{"compound": "CoOsO₄", "space_group": "Cmmm, orthorhombic", "method": "DFT (r2SCAN)", "total magnetic moment per formula unit [μB]": 0.00}
{"compound": "Mg₆PtO₈", "space_group": "Fm3̄m, cubic", "method": "r2SCAN+rVV10", "total magnetic moment [μB per formula unit]": 0.00}
{"compound": "cubic CsPbCl₃", "method": "DFT (r2SCAN)", "magnetic moment per formula unit [μB]": 0.00}
{"compound": "BaMg2Bi2", "space_group": "P-3m1", "method": "hybrid DFT (HSE06)", "total magnetic moment [μB per formula unit]": 0.00}
{"compound": "Bi2CoFeO6", "space_group": "P4mm", "method": "r2SCAN+U", "total magnetic moment per formula unit [μB]": 0.00}
{"compound": "Ti₃Cr₂Si₃", "space_group": "Cmcm, orthorhombic", "method": "DFT (r2SCAN)", "total spin moment per formula unit [μB]": 0.00}
{"compound": "rock-salt DyAs", "method": "DFT (r2SCAN)", "remark": "4f moments left out", "total magnetic moment [μB per formula unit]": 0.00}
{"compound": "rutile NbO₂", "space_group": "P4₂/mnm, tetragonal", "method": "DFT (PBE)", "magnetic moment [μB/formula unit]": 0.00}